Simulation summary

r²SCAN predicts that CuLa3SiSe7 (P6_3) has a Frohlich binding (hole) of 40 meV and a Frohlich binding (electron) of 33 meV. r2SCAN+SOC predicts that p-type carriers in WCaBa2N4 (Fddd) has a Seebeck coefficient at 900 K (doping 1e+18 per cm³) of 725 μV/K, a Seebeck coefficient at 900 K (doping 1e+19 per cm³) of 526 μV/K, a Seebeck coefficient at 900 K (doping 1e+20 per cm³) of 328 μV/K and a Seebeck coefficient at 900 K (doping 1e+21 per cm³) of 134 μV/K. PBEsol, with HSE06's band energies gives SnSr2Se2S2 (Ama2) a momentum relaxation time of holes of 7 fs, a hole mobility from full matrix elements, along the best axis of 9 cm²/(V s), a size of the Seebeck coefficient with 10¹⁸ holes per cm³, by that model of 570 μV/K, a holes' density-of-states mass on HSE06's bands of 1.96 mₑ, a weighted electron mobility, the mobility times the density-of-states mass to the power 3/2 of 14 cm²/(V s) and a weighted hole mobility, the mobility times the density-of-states mass to the power 3/2 of 18 cm²/(V s). r²SCAN predicts that Hf14La6BaN21 (P-3) has a bulk modulus of 197 GPa. GGA-PBEsol predicts that LaMoO4 (C2/c) has a magnetic moment of 0.2 μB/atom. r²SCAN gives Pu2SrH8 (C2/m) a mean Bader basin volume (Sr) of 17.3 Å³, a mean Bader basin volume (Pu) of 19.5 Å³ and a mean Bader basin volume (H) of 8.0 Å³. r2SCAN+U shifted to the HSE06 gap predicts that U2RaK2O7 (I4/mmm) has an onset of direct absorption at 1 per μm of 4.95 eV, a calculated onset above band gap of 1.20 eV, an onset of direct absorption at 10 per μm of 5.43 eV, a direct absorption at 589 nm of 0.00 per μm and an efficiency of an ideal solar cell 0.5 μm thick by direct absorption of 0.1 %. r²SCAN predicts that Tl2NiC4N4 (P2_1/c) has an energy above hull of 211 meV/atom, a cohesive energy of 5.11 eV/atom, a density of 4.74 g/cm³ and a formation energy with spin-orbit coupling of 0.239 eV/atom.